First-principles data

| compound | space group | functional | remark | ΔH_mix from the Im3̄m end members Nb and Au [meV atom⁻¹] |
|---|---|---|---|---|
| Nb3Au5 | Im-3m | PET-OMAD-S (machine-learned potential) | doubtful: the cell and its end members may not have kept one structure | 75.39 |